| formula | symmetry | functional | result |
|---|---|---|---|
| ZrFe5B2 | Immm | DFT (r2SCAN) | orbital-resolved DOS at E_F for Zr 4d (eV⁻¹ per Zr atom) 0.37; orbital-resolved DOS at E_F for Fe 3d (eV⁻¹ per Fe atom) 0.32; orbital-resolved DOS at E_F for B 2p (eV⁻¹ per B atom) 0.13 |
| SrCa2Ag4 | Immm, No. 71 | DFT (r2SCAN) | orbital-resolved DOS at E_F for Sr 4d (eV⁻¹ per Sr atom) 0.48; orbital-resolved DOS at E_F for Ca 3d (eV⁻¹ per Ca atom) 0.45; orbital-resolved DOS at E_F for Ag 4d (eV⁻¹ per Ag atom) 0.026 |
| Mn5Co6Ru | Cmmm | DFT (r2SCAN) | orbital-resolved DOS at E_F for Mn 3d (eV⁻¹ per Mn atom) 0.61; orbital-resolved DOS at E_F for Co 3d (eV⁻¹ per Co atom) 0.57; orbital-resolved DOS at E_F for Ru 4d (eV⁻¹ per Ru atom) 0.83 |
| SrZnAl3 | I-4m2, No. 119 | DFT (r2SCAN) | orbital-resolved DOS at E_F for Sr 4d (eV⁻¹ per Sr atom) 0.28; orbital-resolved DOS at E_F for Zn 3d (eV⁻¹ per Zn atom) 0.009; orbital-resolved DOS at E_F for Al 3p (eV⁻¹ per Al atom) 0.22 |
| Sr2AlGe3 | Pnma | DFT (r2SCAN) | orbital-resolved DOS at E_F for Sr 4d (eV⁻¹ per Sr atom) 0.20; orbital-resolved DOS at E_F for Al 3p (eV⁻¹ per Al atom) 0.030; orbital-resolved DOS at E_F for Ge 4s (eV⁻¹ per Ge atom) 0.003; orbital-resolved DOS at E_F for Ge 4p (eV⁻¹ per Ge atom) 0.26 |
| Ti8PtAg3 | P4/mmm, No. 123 | DFT (r2SCAN) | orbital-resolved DOS at E_F for Ti 3d (eV⁻¹ per Ti atom) 0.52; orbital-resolved DOS at E_F for Pt 5d (eV⁻¹ per Pt atom) 0.47; orbital-resolved DOS at E_F for Ag 4d (eV⁻¹ per Ag atom) 0.041 |
| Sc2HfRh9 | P4/mmm | DFT (r2SCAN) | orbital-resolved DOS at E_F for Sc 3d (eV⁻¹ per Sc atom) 0.50; orbital-resolved DOS at E_F for Hf 5d (eV⁻¹ per Hf atom) 0.50; orbital-resolved DOS at E_F for Rh 4d (eV⁻¹ per Rh atom) 0.84 |
| HfTiSi | P-62m | DFT (r2SCAN) | orbital-resolved DOS at E_F for Hf 5d (eV⁻¹ per Hf atom) 0.47; orbital-resolved DOS at E_F for Ti 3d (eV⁻¹ per Ti atom) 0.66; orbital-resolved DOS at E_F for Si 3p (eV⁻¹ per Si atom) 0.075 |